{"formula": "NbPZr", "sg": "Pnma", "xc": "r2SCAN meta-GGA", "isochoric heat capacity (50 K) [J/(mol K)]": 9.6, "isochoric heat capacity (100 K) [J/(mol K)]": 34.5, "isochoric heat capacity (200 K) [J/(mol K)]": 59.1, "isochoric heat capacity (298 K) [J/(mol K)]": 66.9, "isochoric heat capacity (600 K) [J/(mol K)]": 72.6, "isochoric heat capacity (1000 K) [J/(mol K)]": 74.1}
{"formula": "Se4Ti5", "sg": "I4/m", "xc": "r2SCAN meta-GGA", "isochoric heat capacity (50 K) [J/(mol K)]": 43.2, "isochoric heat capacity (100 K) [J/(mol K)]": 122.4, "isochoric heat capacity (200 K) [J/(mol K)]": 188.1, "isochoric heat capacity (298 K) [J/(mol K)]": 207.0, "isochoric heat capacity (600 K) [J/(mol K)]": 219.6, "isochoric heat capacity (1000 K) [J/(mol K)]": 223.2}
{"formula": "Se2TeY2", "sg": "Immm", "xc": "r2SCAN+rVV10", "isochoric heat capacity (50 K) [J/(mol K)]": 50.0, "isochoric heat capacity (100 K) [J/(mol K)]": 92.0, "isochoric heat capacity (200 K) [J/(mol K)]": 115.0, "isochoric heat capacity (298 K) [J/(mol K)]": 120.0, "isochoric heat capacity (600 K) [J/(mol K)]": 123.5, "isochoric heat capacity (1000 K) [J/(mol K)]": 124.5}
{"formula": "AuI3Rb", "sg": "C2/m", "xc": "r2SCAN+rVV10", "isochoric heat capacity (50 K) [J/(mol K)]": 89.0, "isochoric heat capacity (100 K) [J/(mol K)]": 111.5, "isochoric heat capacity (200 K) [J/(mol K)]": 121.0, "isochoric heat capacity (298 K) [J/(mol K)]": 123.0, "isochoric heat capacity (600 K) [J/(mol K)]": 124.5, "isochoric heat capacity (1000 K) [J/(mol K)]": 124.5}
{"formula": "GeO3Sn", "sg": "C2/c", "xc": "r2SCAN meta-GGA", "isochoric heat capacity (50 K) [J/(mol K)]": 22.5, "isochoric heat capacity (100 K) [J/(mol K)]": 51.0, "isochoric heat capacity (200 K) [J/(mol K)]": 82.0, "isochoric heat capacity (298 K) [J/(mol K)]": 97.5, "isochoric heat capacity (600 K) [J/(mol K)]": 115.5, "isochoric heat capacity (1000 K) [J/(mol K)]": 121.0}
{"formula": "La2BiNiO6", "sg": "P21/c", "xc": "r2SCAN+U", "isochoric heat capacity (50 K) [J/(mol K)]": 46, "isochoric heat capacity (100 K) [J/(mol K)]": 110, "isochoric heat capacity (200 K) [J/(mol K)]": 186, "isochoric heat capacity (298 K) [J/(mol K)]": 216, "isochoric heat capacity (600 K) [J/(mol K)]": 240, "isochoric heat capacity (1000 K) [J/(mol K)]": 246}
{"formula": "BeSe2Zn", "sg": "P-4m2", "xc": "r2SCAN meta-GGA", "isochoric heat capacity (50 K) [J/(mol K)]": 23.2, "isochoric heat capacity (100 K) [J/(mol K)]": 51.2, "isochoric heat capacity (200 K) [J/(mol K)]": 77.6, "isochoric heat capacity (298 K) [J/(mol K)]": 88.0, "isochoric heat capacity (600 K) [J/(mol K)]": 96.4, "isochoric heat capacity (1000 K) [J/(mol K)]": 98.4}
{"formula": "Sr3MgGeN4", "sg": "Pnna", "xc": "r2SCAN meta-GGA", "isochoric heat capacity (50 K) [J/(mol K)]": 37.8, "isochoric heat capacity (100 K) [J/(mol K)]": 89.1, "isochoric heat capacity (200 K) [J/(mol K)]": 152.1, "isochoric heat capacity (298 K) [J/(mol K)]": 182.7, "isochoric heat capacity (600 K) [J/(mol K)]": 212.4, "isochoric heat capacity (1000 K) [J/(mol K)]": 219.6}
{"formula": "Cu2GaBS4", "sg": "I-4", "xc": "r2SCAN meta-GGA", "isochoric heat capacity (50 K) [J/(mol K)]": 37.6, "isochoric heat capacity (100 K) [J/(mol K)]": 84.8, "isochoric heat capacity (200 K) [J/(mol K)]": 142.4, "isochoric heat capacity (298 K) [J/(mol K)]": 167.2, "isochoric heat capacity (600 K) [J/(mol K)]": 190.4, "isochoric heat capacity (1000 K) [J/(mol K)]": 196.0}
{"formula": "AuNa2O2Rb", "sg": "Pnnm", "xc": "r2SCAN meta-GGA", "isochoric heat capacity (50 K) [J/(mol K)]": 46.8, "isochoric heat capacity (100 K) [J/(mol K)]": 85.2, "isochoric heat capacity (200 K) [J/(mol K)]": 120.0, "isochoric heat capacity (298 K) [J/(mol K)]": 133.2, "isochoric heat capacity (600 K) [J/(mol K)]": 145.2, "isochoric heat capacity (1000 K) [J/(mol K)]": 147.6}
{"formula": "AgMnO7V2", "sg": "C2", "xc": "r2SCAN+U", "isochoric heat capacity (50 K) [J/(mol K)]": 45, "isochoric heat capacity (100 K) [J/(mol K)]": 99, "isochoric heat capacity (200 K) [J/(mol K)]": 169, "isochoric heat capacity (298 K) [J/(mol K)]": 207, "isochoric heat capacity (600 K) [J/(mol K)]": 251, "isochoric heat capacity (1000 K) [J/(mol K)]": 265}
{"formula": "MnO11P4", "sg": "P21/c", "xc": "r2SCAN+U", "isochoric heat capacity (50 K) [J/(mol K)]": 46, "isochoric heat capacity (100 K) [J/(mol K)]": 106, "isochoric heat capacity (200 K) [J/(mol K)]": 192, "isochoric heat capacity (298 K) [J/(mol K)]": 250, "isochoric heat capacity (600 K) [J/(mol K)]": 336, "isochoric heat capacity (1000 K) [J/(mol K)]": 371}
{"formula": "B2CaH16N4", "sg": "C2/m", "xc": "r2SCAN+rVV10", "isochoric heat capacity (50 K) [J/(mol K)]": 41, "isochoric heat capacity (100 K) [J/(mol K)]": 101, "isochoric heat capacity (200 K) [J/(mol K)]": 177, "isochoric heat capacity (298 K) [J/(mol K)]": 225, "isochoric heat capacity (600 K) [J/(mol K)]": 338, "isochoric heat capacity (1000 K) [J/(mol K)]": 428}
{"formula": "CaCoMg14O16", "sg": "P4/mmm", "xc": "r2SCAN+U", "isochoric heat capacity (50 K) [J/(mol K)]": 19, "isochoric heat capacity (100 K) [J/(mol K)]": 154, "isochoric heat capacity (200 K) [J/(mol K)]": 451, "isochoric heat capacity (298 K) [J/(mol K)]": 602, "isochoric heat capacity (600 K) [J/(mol K)]": 739, "isochoric heat capacity (1000 K) [J/(mol K)]": 778}
{"formula": "Te3Y", "sg": "Cmcm", "xc": "r2SCAN+rVV10", "isochoric heat capacity (50 K) [J/(mol K)]": 50.8, "isochoric heat capacity (100 K) [J/(mol K)]": 82.0, "isochoric heat capacity (200 K) [J/(mol K)]": 94.8, "isochoric heat capacity (298 K) [J/(mol K)]": 97.6, "isochoric heat capacity (600 K) [J/(mol K)]": 99.2, "isochoric heat capacity (1000 K) [J/(mol K)]": 99.6}
{"formula": "olivine MnO4P", "xc": "r2SCAN+U", "isochoric heat capacity (50 K) [J/(mol K)]": 10.2, "isochoric heat capacity (100 K) [J/(mol K)]": 34.8, "isochoric heat capacity (200 K) [J/(mol K)]": 73.2, "isochoric heat capacity (298 K) [J/(mol K)]": 96.6, "isochoric heat capacity (600 K) [J/(mol K)]": 129.6, "isochoric heat capacity (1000 K) [J/(mol K)]": 141.6}
{"formula": "CrO7P2Zn", "sg": "P-1", "xc": "r2SCAN+U", "isochoric heat capacity (50 K) [J/(mol K)]": 29, "isochoric heat capacity (100 K) [J/(mol K)]": 76, "isochoric heat capacity (200 K) [J/(mol K)]": 142, "isochoric heat capacity (298 K) [J/(mol K)]": 180, "isochoric heat capacity (600 K) [J/(mol K)]": 238, "isochoric heat capacity (1000 K) [J/(mol K)]": 258}
{"formula": "Cr3NRh", "sg": "Pm-3m", "xc": "r2SCAN meta-GGA", "isochoric heat capacity (50 K) [J/(mol K)]": 23.5, "isochoric heat capacity (100 K) [J/(mol K)]": 59.5, "isochoric heat capacity (200 K) [J/(mol K)]": 90.5, "isochoric heat capacity (298 K) [J/(mol K)]": 104.0, "isochoric heat capacity (600 K) [J/(mol K)]": 118.0, "isochoric heat capacity (1000 K) [J/(mol K)]": 122.0}
{"formula": "tetradymite-type Sb2SeTe2", "sg": "R-3m", "xc": "r2SCAN+rVV10", "isochoric heat capacity (50 K) [J/(mol K)]": 70.0, "isochoric heat capacity (100 K) [J/(mol K)]": 105.5, "isochoric heat capacity (200 K) [J/(mol K)]": 119.5, "isochoric heat capacity (298 K) [J/(mol K)]": 122.0, "isochoric heat capacity (600 K) [J/(mol K)]": 124.0, "isochoric heat capacity (1000 K) [J/(mol K)]": 124.5}
{"formula": "H5MgRb3", "sg": "I4/mcm", "xc": "r2SCAN meta-GGA", "isochoric heat capacity (50 K) [J/(mol K)]": 64.8, "isochoric heat capacity (100 K) [J/(mol K)]": 96.3, "isochoric heat capacity (200 K) [J/(mol K)]": 131.4, "isochoric heat capacity (298 K) [J/(mol K)]": 155.7, "isochoric heat capacity (600 K) [J/(mol K)]": 195.3, "isochoric heat capacity (1000 K) [J/(mol K)]": 211.5}
{"formula": "As4IKO6", "sg": "P6/mmm", "xc": "r2SCAN+rVV10", "isochoric heat capacity (50 K) [J/(mol K)]": 76, "isochoric heat capacity (100 K) [J/(mol K)]": 137, "isochoric heat capacity (200 K) [J/(mol K)]": 202, "isochoric heat capacity (298 K) [J/(mol K)]": 239, "isochoric heat capacity (600 K) [J/(mol K)]": 280, "isochoric heat capacity (1000 K) [J/(mol K)]": 292}
{"formula": "L21 Ag2GdIn", "xc": "r2SCAN meta-GGA", "isochoric heat capacity (50 K) [J/(mol K)]": 58.4, "isochoric heat capacity (100 K) [J/(mol K)]": 85.6, "isochoric heat capacity (200 K) [J/(mol K)]": 96.0, "isochoric heat capacity (298 K) [J/(mol K)]": 98.0, "isochoric heat capacity (600 K) [J/(mol K)]": 99.2, "isochoric heat capacity (1000 K) [J/(mol K)]": 99.6}
{"formula": "Ba3Nb2O7", "sg": "I4/mmm", "xc": "r2SCAN meta-GGA", "isochoric heat capacity (50 K) [J/(mol K)]": 52, "isochoric heat capacity (100 K) [J/(mol K)]": 120, "isochoric heat capacity (200 K) [J/(mol K)]": 209, "isochoric heat capacity (298 K) [J/(mol K)]": 250, "isochoric heat capacity (600 K) [J/(mol K)]": 284, "isochoric heat capacity (1000 K) [J/(mol K)]": 294}
{"formula": "rhombohedral AgO3Ta", "sg": "R3c", "xc": "r2SCAN meta-GGA", "isochoric heat capacity (50 K) [J/(mol K)]": 28.5, "isochoric heat capacity (100 K) [J/(mol K)]": 56.5, "isochoric heat capacity (200 K) [J/(mol K)]": 88.0, "isochoric heat capacity (298 K) [J/(mol K)]": 102.5, "isochoric heat capacity (600 K) [J/(mol K)]": 117.5, "isochoric heat capacity (1000 K) [J/(mol K)]": 122.0}
{"formula": "Bi2CaO6Pd", "sg": "R3", "xc": "r2SCAN meta-GGA", "isochoric heat capacity (50 K) [J/(mol K)]": 46, "isochoric heat capacity (100 K) [J/(mol K)]": 98, "isochoric heat capacity (200 K) [J/(mol K)]": 170, "isochoric heat capacity (298 K) [J/(mol K)]": 204, "isochoric heat capacity (600 K) [J/(mol K)]": 236, "isochoric heat capacity (1000 K) [J/(mol K)]": 244}
{"formula": "GeIr", "sg": "Pnma", "xc": "r2SCAN meta-GGA", "isochoric heat capacity (50 K) [J/(mol K)]": 16.2, "isochoric heat capacity (100 K) [J/(mol K)]": 33.2, "isochoric heat capacity (200 K) [J/(mol K)]": 44.4, "isochoric heat capacity (298 K) [J/(mol K)]": 47.2, "isochoric heat capacity (600 K) [J/(mol K)]": 49.2, "isochoric heat capacity (1000 K) [J/(mol K)]": 49.6}
{"formula": "AsBaF5", "sg": "Pbcm", "xc": "r2SCAN meta-GGA", "isochoric heat capacity (50 K) [J/(mol K)]": 46.9, "isochoric heat capacity (100 K) [J/(mol K)]": 90.3, "isochoric heat capacity (200 K) [J/(mol K)]": 135.8, "isochoric heat capacity (298 K) [J/(mol K)]": 154.0, "isochoric heat capacity (600 K) [J/(mol K)]": 168.7, "isochoric heat capacity (1000 K) [J/(mol K)]": 172.2}
{"formula": "BaO4W", "sg": "I41/amd", "xc": "r2SCAN meta-GGA", "isochoric heat capacity (50 K) [J/(mol K)]": 39.0, "isochoric heat capacity (100 K) [J/(mol K)]": 70.8, "isochoric heat capacity (200 K) [J/(mol K)]": 100.8, "isochoric heat capacity (298 K) [J/(mol K)]": 116.4, "isochoric heat capacity (600 K) [J/(mol K)]": 137.4, "isochoric heat capacity (1000 K) [J/(mol K)]": 144.6, "expt.": "BaO4W (I41/a): heat capacity 133.8 J/(mol K) (298 K)"}
{"formula": "YPtP", "sg": "P-6m2", "xc": "r2SCAN meta-GGA", "isochoric heat capacity (50 K) [J/(mol K)]": 26.1, "isochoric heat capacity (100 K) [J/(mol K)]": 48.6, "isochoric heat capacity (200 K) [J/(mol K)]": 64.5, "isochoric heat capacity (298 K) [J/(mol K)]": 69.6, "isochoric heat capacity (600 K) [J/(mol K)]": 73.5, "isochoric heat capacity (1000 K) [J/(mol K)]": 74.4}
{"formula": "CrB-type BMn", "xc": "r2SCAN meta-GGA", "isochoric heat capacity (50 K) [J/(mol K)]": 1.4, "isochoric heat capacity (100 K) [J/(mol K)]": 9.6, "isochoric heat capacity (200 K) [J/(mol K)]": 25.4, "isochoric heat capacity (298 K) [J/(mol K)]": 35.0, "isochoric heat capacity (600 K) [J/(mol K)]": 45.2, "isochoric heat capacity (1000 K) [J/(mol K)]": 48.0, "expt.": "BMn (orthorhombic, Pnma): heat capacity 35.8 J/(mol K) (298.15 K)"}
{"formula": "AsCuO6Te", "sg": "P-31c", "xc": "r2SCAN meta-GGA", "isochoric heat capacity (50 K) [J/(mol K)]": 32.4, "isochoric heat capacity (100 K) [J/(mol K)]": 66.6, "isochoric heat capacity (200 K) [J/(mol K)]": 129.6, "isochoric heat capacity (298 K) [J/(mol K)]": 167.4, "isochoric heat capacity (600 K) [J/(mol K)]": 207.0, "isochoric heat capacity (1000 K) [J/(mol K)]": 217.8}
{"formula": "BeP2N4", "sg": "R-3", "xc": "r2SCAN meta-GGA", "isochoric heat capacity (50 K) [J/(mol K)]": 2.1, "isochoric heat capacity (100 K) [J/(mol K)]": 14.0, "isochoric heat capacity (200 K) [J/(mol K)]": 52.5, "isochoric heat capacity (298 K) [J/(mol K)]": 86.1, "isochoric heat capacity (600 K) [J/(mol K)]": 140.0, "isochoric heat capacity (1000 K) [J/(mol K)]": 160.3}